Simulation summary

InPt$_{2}$Eu (Cmc2$_{1}$) / PBE / E$_{f}$ -0.74 eV atom⁻¹
NaNO3 (Ama2) / r2SCAN / E$_{f}$ -0.97 eV atom⁻¹; vs expt.: NaNO3 (R-3c): formation enthalpy -467.85 kJ/mol, or -0.96979 eV/atom (298 K)
Al$_{2}$Na$_{2}$Sb$_{2}$O$_{7}$ (P$\bar{3}$) / PBE / E$_{f}$ -2.09 eV atom⁻¹
Li$_{2}$CsBrCl$_{2}$ (Immm) / r2SCAN+rVV10 / E$_{f}$ -2.07 eV atom⁻¹
W$_{2}$GeSi$_{3}$ (P4mm) / PET-MAD-S 1.6 (machine-learned potential) / E$_{f}$ -0.18 eV atom⁻¹
Fe$_{3}$O$_{4}$ (ferrosoferric oxide) (P4$_{1}$) / r2SCAN+U / E$_{f}$ -1.66 eV atom⁻¹; vs expt.: Fe3O4 (magnetite, α, Fd-3m): formation enthalpy -1118.4 kJ/mol (298 K)
KAlO2 (I-42d) / r2SCAN / E$_{f}$ -2.79 eV atom⁻¹; vs expt.: KAlO2 (Pbca): formation enthalpy -1141 kJ/mol (298 K)
NbScN$_{2}$ (P6$_{3}$/mmc) / r2SCAN / E$_{f}$ -1.88 eV atom⁻¹
TlK$_{2}$Te$_{6}$ (Imm2) / r2SCAN+rVV10 / E$_{f}$ -0.49 eV atom⁻¹
VNb$_{2}$CN$_{2}$ (I4mm) / PET-OMAD-S (machine-learned potential) / E$_{f}$ -0.97 eV atom⁻¹
Bi$_{2}$GaNaCs$_{2}$ (Ibam) / PBE / E$_{f}$ -0.39 eV atom⁻¹
TiSi3Ru4 (Im-3m) / PET-OMAD-S (machine-learned potential) / E$_{f}$ -0.83 eV atom⁻¹